PBEsol predicts that monoclinic AlYO$_{3}$ (C2/m) has a unit-cell volume (20 atoms) of 245.8 Å³.
WC gives BaSrZr2O6 (P4/mmm) a volume of the unit cell of 144.2 Å³ and a number of formula units Z of 1.
HSE06 gives orthorhombic ZrHf$_{2}$S (Cmcm) a unit cell volume (16 atoms) of 304.2 Å³.
PET-MAD-S 1.6+D3(BJ) (machine-learned potential) gives monoclinic YScN$_{2}$ (C2/m) a cell volume V (Z = 4) of 206.5 Å³.
HSE06 predicts that triclinic Lu$_{10}$O$_{11}$(SeO$_{3}$)$_{4}$ (P1) has a unit cell volume of 519.1 Å³ and a number of formula units Z of 1.
PET-OMat-S (machine-learned potential) gives orthorhombic Ru$_{6}$Co$_{6}$Cu$_{3}$Ni (Fmm2) a conventional cell volume of 784.7 Å³ and a number of formula units Z of 4.
PET-OMAD-S (machine-learned potential) gives rhombohedral BeCd$_{2}$ZnTe$_{4}$ (R3m) a volume of the unit cell (hexagonal axes, 24 atoms) of 708.4 Å³.
r2SCAN predicts that orthorhombic NbVP (Pnma) has a unit cell volume (12 atoms) of 167.4 Å³ and a volume per atom of 13.95 Å³.
PBEsol gives monoclinic Si$_{4}$GeC (Pm) a conventional cell volume of 194.5 Å³ and a number of formula units Z of 2.
PBEsol gives face-centered cubic Pd a unit cell volume (4 atoms) of 58.17 Å³ and a volume per atom of 14.54 Å³.
r2SCAN predicts that Cu3Al (I4/mmm) has a unit cell volume (8 atoms) of 96.40 Å³.
r2SCAN predicts that monoclinic Zr$_{2}$Ti$_{2}$B$_{3}$ (C2/m) has a conventional cell volume (14 atoms) of 209.5 Å³.
LDA predicts that cubic LiRhAl$_{2}$ (Fm$\bar{3}$m) has a cell volume V of 208.0 Å³, a number of atoms in the cell of 16 and a volume per atom of 13.00 Å³.
optB88-vdW predicts that tetragonal SrGa$_{2}$S$_{4}$ (I422) has a cell volume of 334.1 Å³, a number of formula units Z of 2 and a volume per atom of 23.87 Å³.
PBEsol predicts that trigonal Au$_{3}$CoIn$_{2}$ (P3m1) has a unit cell volume of 106.1 Å³ and a number of atoms in the cell of 6.
r²SCAN+rVV10 predicts that KInBr4 (Ama2) has a unit cell volume (Z = 4) of 872.2 Å³.
MACE-MPA-0 (machine-learned potential) predicts that Al3InP4 (P-43m) has a unit cell volume of 176.8 Å³, a number of formula units Z of 1 and a volume per atom of 22.10 Å³.
PBEsol predicts that face-centered cubic Ba has a unit-cell volume (4 atoms) of 235.2 Å³ and a volume per atom of 58.80 Å³.
r2SCAN predicts that Pb3As2S8 (R-3c) has a unit-cell volume (hexagonal axes, 78 atoms) of 2053 Å³.
PET-OMAD-S (machine-learned potential) gives Sc5CN4 (I4/m) a cell volume (20 atoms) of 227.2 Å³.
PBE+D3 predicts that cubic CaMgRb$_{2}$F$_{6}$ (Fm$\bar{3}$m) has a unit cell volume of 639.3 Å³, a number of atoms in the cell of 40 and a volume per atom of 15.98 Å³.
r²SCAN+rVV10 predicts that hexagonal ZnTe (P6$_{4}$22) has a unit-cell volume (Z = 3) of 152.9 Å³ and a volume per atom of 25.48 Å³.
r²SCAN+U gives ZnCrP2O7 (P-1) a cell volume V (22 atoms) of 244.4 Å³.
r2SCAN gives BaCaSn3O8 (Cm) a unit cell volume (26 atoms) of 390.6 Å³.
PET-OMat-S (machine-learned potential) gives tetragonal Sc$_{2}$HfZr$_{5}$N$_{8}$ (I4/mmm) a cell volume V of 381.0 Å³ and a number of formula units Z of 2.
PBEsol predicts that orthorhombic Pb$_{2}$SnTiO$_{6}$ (Pmm2) has a unit cell volume of 131.4 Å³, a number of formula units Z of 1 and a volume per atom of 13.14 Å³.
r²SCAN+D3(BJ) predicts that InBi2Te4 (R-3m) has a volume of the conventional unit cell (hexagonal axes, Z = 3) of 696.9 Å³.
PET-OMat-S (machine-learned potential) predicts that cubic ZrAgCu$_{4}$ (F$\bar{4}$3m) has a cell volume (Z = 4) of 339.9 Å³.
r2SCAN gives CrB-type YGe a unit-cell volume (Z = 4) of 181.8 Å³.
PBEsol gives HfAl5 (Cmmm) a cell volume V of 200.1 Å³, a number of formula units Z of 2 and a volume per atom of 16.68 Å³.
r2SCAN gives tetragonal Sr$_{2}$ScW$_{2}$N$_{6}$ (I4/mmm) a volume of the unit cell of 299.2 Å³, a number of atoms in the cell of 22 and a volume per atom of 13.60 Å³.
HSE12s predicts that orthorhombic WMn$_{2}$AlB$_{4}$ (Pmmm) (remark: doubtful) has a cell volume V (Z = 1) of 82.33 Å³.